Computed values

HfLaSn3 [P6_3/mmc] by DFT-r2SCAN → number of electrons in occupied 5d states per La atom 2.0, occupied La 5d band center relative to the Fermi level -2.58 eV, number of electrons in occupied 4f states per La atom 0.2, occupied La 4f band center relative to the Fermi level -1.27 eV, number of electrons in occupied 5d states per Hf atom 3.3, occupied Hf 5d band center relative to the Fermi level -2.20 eV
SSc3Se2 [Immm], (001)-oriented surface, Se termination above Sc by DFT-r2SCAN → work function 3.08 eV
CaO6Pb2Ti [F-43m] by BEEF-vdW (remark: doubtful: it includes the strain energy of another functional's geometry) → E_form -1.94 eV atom⁻¹
NaBaMoN3 [C2/c] by r2SCAN shifted to the HSE06 gap → calculated energy difference ΔE (absorption onset minus band gap) 0.00 eV, lowest photon energy with direct absorption coefficient α_dir ≥ 10 μm⁻¹ 2.45 eV, ideal PCE at 0.5 μm absorber thickness (direct transitions only) 21.1 %
S5SeW2Zr [Cm] by r2SCAN+rVV10 (remark: without LO-TO splitting) → highest Γ-point phonon frequency 429 1/cm
Ag2InScSe4 [I-4] by r2SCAN+rVV10 → E_above_hull 99 meV/atom, cohesive energy 3.79 eV atom⁻¹, theoretical density 5.24 g cm⁻³
C10H20CdN10O10 [P-1] by r2SCAN+rVV10 → zz component of the Cd electric-field-gradient tensor in its principal axis system 3.60 ×10²¹ V/m², Cd-site field-gradient asymmetry parameter 0.47
Au3SbSr2 [Fmmm] by DFT-r2SCAN → E_form -0.86 eV atom⁻¹